Sc6RuSe2 (P-62m); PBEsol+DMFT; Sommerfeld parameter γ 17.613 mJ/(mol K²)
vanadium(II) oxide (VO), (11-20) film, thickness of about 9 Å, with substitution of the outermost O by Se; PBEsol+DMFT; Sommerfeld parameter γ 5.866 mJ/(mol K²)
RuIr3 (Pm-3m), (111) surface plane, 4.4 Å thick layer; PBEsol+DMFT; Sommerfeld parameter γ 15.144 mJ/(mol K²)
La2Pd5Zn (I4mm); DFT-r2SCAN; E_above_hull 100 meV/atom; cohesive energy of the solid 4.46 eV per atom; DOS at EF 0.59 per eV per atom; unrenormalized Sommerfeld coefficient γ0 11.12 mJ/(mol K²); D_calc 9.01 g/cm3
CaCu2In2 (C2/m); DFT-r2SCAN; E_above_hull 80 meV/atom; cohesive energy of the solid 3.21 eV per atom; DOS at EF 0.46 per eV per atom; unrenormalized Sommerfeld coefficient γ0 5.45 mJ/(mol K²); D_calc 6.23 g/cm3
TiOsGe (Ima2); DFT-r2SCAN; E_above_hull 0.0 meV/atom; cohesive energy of the solid 6.14 eV per atom; DOS at EF 0.27 per eV per atom; unrenormalized Sommerfeld coefficient γ0 1.89 mJ/(mol K²); D_calc 11.49 g/cm3; formation energy with SOC -0.565 eV per atom
caesium pentafluorotellurate(IV) (CsTeF5) (Pnma); DFT-r2SCAN; heat capacity at 50 K and constant volume 61.6 J/(mol K); heat capacity at 100 K and constant volume 95.2 J/(mol K); heat capacity at 200 K and constant volume 134.4 J/(mol K); heat capacity at 298 K and constant volume 151.9 J/(mol K); heat capacity at 600 K and constant volume 168.0 J/(mol K); heat capacity at 1000 K and constant volume 172.2 J/(mol K)
RuCo4Cu4 (I4/mmm); PBEsol+DMFT; Sommerfeld parameter γ 113.85 mJ/(mol K²)
Z-phase NbCrN, +4.5% [100]/[001] shear strain; PBEsol+DMFT; Sommerfeld parameter γ 3.312 mJ/(mol K²)
NiPd6Au2 (C2/m); DFT-r2SCAN; E_above_hull 21 meV/atom; cohesive energy of the solid 4.05 eV per atom; DOS at EF 0.70 per eV per atom; unrenormalized Sommerfeld coefficient γ0 14.94 mJ/(mol K²); D_calc 13.26 g/cm3; formation energy with SOC -0.043 eV per atom
TiPd4Pt3 (Immm); DFT-r2SCAN; E_above_hull 0.0 meV/atom; cohesive energy of the solid 5.25 eV per atom; DOS at EF 0.74 per eV per atom; unrenormalized Sommerfeld coefficient γ0 13.84 mJ/(mol K²); D_calc 14.66 g/cm3; formation energy with SOC -0.473 eV per atom
Zn3MnS4 (P3m1); DFT-r2SCAN; heat capacity at 50 K and constant volume 48.0 J/(mol K); heat capacity at 100 K and constant volume 103.2 J/(mol K); heat capacity at 200 K and constant volume 161.6 J/(mol K); heat capacity at 298 K and constant volume 180.0 J/(mol K); heat capacity at 600 K and constant volume 194.4 J/(mol K); heat capacity at 1000 K and constant volume 197.6 J/(mol K)
BiIrS2 (R-3m); DFT-r2SCAN; E_above_hull 39 meV/atom; cohesive energy of the solid 4.22 eV per atom; DOS at EF 0.16 per eV per atom; unrenormalized Sommerfeld coefficient γ0 1.52 mJ/(mol K²); D_calc 8.71 g/cm3; formation energy with SOC -0.388 eV per atom
K3Na2CuF9 (P21/m); DFT-r2SCAN; E_above_hull 44 meV/atom; cohesive energy of the solid 3.59 eV per atom; DOS at EF 0.43 per eV per atom; unrenormalized Sommerfeld coefficient γ0 15.3 mJ/(mol K²); D_calc 3.07 g/cm3
ZnGa2Se4 (P-42m); DFT-r2SCAN; entropy of lattice vibrations at 50 K 31.5 J/(mol K); entropy of lattice vibrations at 100 K 90.3 J/(mol K); entropy of lattice vibrations at 200 K 184.8 J/(mol K); entropy of lattice vibrations at 298 K 248.5 J/(mol K); entropy of lattice vibrations at 600 K 366.8 J/(mol K); entropy of lattice vibrations at 1000 K 455.0 J/(mol K)
AuGa4Se7 (Pmn21); r2SCAN+rVV10; E_above_hull 126 meV/atom; cohesive energy of the solid 3.37 eV per atom; DOS at EF 0.37 per eV per atom; unrenormalized Sommerfeld coefficient γ0 10.4 mJ/(mol K²); D_calc 5.21 g/cm3; formation energy with SOC -0.464 eV per atom
Cu3Al14S24 (Cm); DFT-r2SCAN; E_above_hull 56 meV/atom; cohesive energy of the solid 4.31 eV per atom; DOS at EF 0.21 per eV per atom; unrenormalized Sommerfeld coefficient γ0 20.1 mJ/(mol K²); D_calc 3.02 g/cm3
BaAu3GaS4 (P212121); PET-MAD, harmonic, at constant volume, on a structure that the potential relaxed and DFT didn't; constant-volume heat capacity CV at 298 K (MLIP, harmonic approximation) 207.0 J/(mol K)
Sc4RuInGa2 (R-3m); DFT-r2SCAN; E_above_hull 57 meV/atom; cohesive energy of the solid 4.42 eV per atom; DOS at EF 0.40 per eV per atom; unrenormalized Sommerfeld coefficient γ0 7.52 mJ/(mol K²); D_calc 5.88 g/cm3
MgRh2PdC (P4/mmm); DFT-r2SCAN; E_above_hull 59 meV/atom; cohesive energy of the solid 5.11 eV per atom; DOS at EF 0.16 per eV per atom; unrenormalized Sommerfeld coefficient γ0 1.90 mJ/(mol K²); D_calc 8.62 g/cm3
Ni7SbAs2 (P63cm), element: Sb; a learned potential, harmonic, at constant volume, without any electrons' part, on a structure that the potential relaxed and DFT didn't; constant-volume heat capacity CV at 298 K (MLIP, harmonic approximation) 234 J/(mol K)
Pd2CuAl (P4/mmm); DFT-r2SCAN; E_above_hull 28 meV/atom; cohesive energy of the solid 4.53 eV per atom; DOS at EF 0.29 per eV per atom; unrenormalized Sommerfeld coefficient γ0 2.68 mJ/(mol K²); D_calc 9.27 g/cm3
TaMoCo6 (Pmm2); DFT-r2SCAN; E_above_hull 86 meV/atom; cohesive energy of the solid 5.22 eV per atom; DOS at EF 0.54 per eV per atom; unrenormalized Sommerfeld coefficient γ0 10.16 mJ/(mol K²); D_calc 10.82 g/cm3; formation energy with SOC 0.024 eV per atom
RhSeF (P3m1); r2SCAN+rVV10; entropy of lattice vibrations at 50 K 6.9 J/(mol K); entropy of lattice vibrations at 100 K 23.4 J/(mol K); entropy of lattice vibrations at 200 K 57.9 J/(mol K); entropy of lattice vibrations at 298 K 83.7 J/(mol K); entropy of lattice vibrations at 600 K 133.2 J/(mol K); entropy of lattice vibrations at 1000 K 170.7 J/(mol K)